DFT results

* non-crystalline zinc silicon indium gallium oxide (Si/(Zn+Si+In+Ga) = 0.24, In/(Zn+Si+In+Ga) = 0.12, Ga/(Zn+Si+In+Ga) = 0.08): r2SCAN+rVV10 (remark: a learned potential made the glass) vibrational entropy at 300 K 2.45 k_B per atom, zero-point energy 73.1 meV/atom
* VRhPt2 [Ama2]: DFT-r2SCAN energy above hull 14 meV/atom, cohesive energy 5.85 eV/atom, states at Fermi level 0.76 per eV per atom, unenhanced Sommerfeld coefficient 7.16 mJ/(mol K²), density 15.81 g/cm³, formation energy with spin-orbit coupling -0.475 eV/atom
* Rh₅Pt₆Zn [Immm, orthorhombic]: DFT-r2SCAN energy above hull 24 meV/atom, cohesive energy 5.35 eV/atom, states at Fermi level 1.22 per eV per atom, unenhanced Sommerfeld coefficient 34.7 mJ/(mol K²), density 16.7 g/cm³, formation energy with spin-orbit coupling -0.120 eV/atom
* Ca₂Ni₃IrGe₄ [P4̄m2, tetragonal]: DFT-r2SCAN energy above hull 13 meV/atom, cohesive energy 4.67 eV/atom, states at Fermi level 0.38 per eV per atom, unenhanced Sommerfeld coefficient 9.0 mJ/(mol K²), density 7.50 g/cm³, formation energy with spin-orbit coupling -0.585 eV/atom